Calculated properties

r2SCAN+rVV10 predicts that SnSb [#164] has a mass per unit volume of 6.02 g/cm^3, an energy of cohesion of 3.11 eV/atom and a DOS at E_F of 0.125 per eV per atom. When SnSb (B1, Fm-3m) is measured, the density is 6.94 g/cm³. r2SCAN predicts that InGaSn₆ [#123] has a number of electrons in occupied 4p states per Ga atom of 1.7, a mean energy of the filled gallium 4p states measured from the Fermi level of -3.96 eV, a number of electrons in occupied 5s states per Sn atom of 1.6, a mean energy of the filled tin 5s states measured from the Fermi level of -6.50 eV, a number of electrons in occupied 5p states per Sn atom of 2.3 and a mean energy of the filled tin 5p states measured from the Fermi level of -3.33 eV. PBEsol gives Na₄GaCl₅ [#12] (-1% biaxial strain in the (001) plane) a hole conductivity effective mass (directional harmonic mean) of 2.030 m₀, a strain energy per atom of 0.953 meV per atom and an average in-plane normal stress (+ tensile, − compressive) of -0.490 GPa. r2SCAN predicts that K₂Y₄Cu₄Se₉ (100) [#12] (a half layer of Se termination above K) has a surface energy σ of 0.4 J m⁻². r2SCAN+rVV10 gives GeTeSe [#71] an unscreened Drude plasma energy of 2.30 eV, a smallest principal value of unscreened ħω_p of 1.59 eV, a lowest plasmon energy of 1.24 eV, an optical transparency window width ΔE above the plasmon of 1.04 eV, a solar-weighted absorptance of an optically thick sample of 68 % and a visible light transmittance of a 10 nm film of 46 %. r2SCAN + spin-orbit coupling gives electrons in In4SeS3 [Pmn21] (remark: The undoped crystal's own electrons and holes change the coefficient by 10 μV/K or more up to 10¹⁸ per cm³ at 900 K, and the second set's often at heavier doping and lower temperature too. Those values hang on the gap, and on giving electrons and holes the same relaxation time. r2SCAN usually makes a gap too narrow. HSE06 gives these bands a gap of 1.48 eV) a maximum S²σ/τ at room temperature of 3.3 ×10¹⁰ W/(m K² s), a maximum S²σ/τ at 600 K of 9.4 ×10¹⁰ W/(m K² s) and a maximum S²σ/τ at 900 K of 19 ×10¹⁰ W/(m K² s). LDA gives C₁₄H₁₀N₄Se₄ [#2] a mean density of states in a window of roughly ±0.4 eV centred on E_F of 0.125 states/eV per atom. r2SCAN gives LaAuZnIn [#216] an elastic stiffness C11 of 105 GPa, an elastic stiffness C12 of 59.9 GPa and an elastic stiffness C44 of 22.4 GPa. rigid-ion Morse (force field) gives SnSi₃O₈ [#47] a bulk modulus K of 284 GPa. r2SCAN+U+rVV10 predicts that SnMo₂O₆ [#15] has a mass per unit volume of 6.07 g/cm^3, an energy relative to the most stable decomposition products of 188 meV per atom and a DOS at E_F of 0.08 per eV per atom. r2SCAN gives a neutral missing magnesium atom in Mg₂TiIr₅B₂ [#127] (Mg-rich) an E_f (unrelaxed) of 3.52 eV. r2SCAN gives Cr2RuN [R3m] a magnitude of e²qQ/h at the N site of 0.333 MHz and a highest N NQR frequency of 0.260 MHz.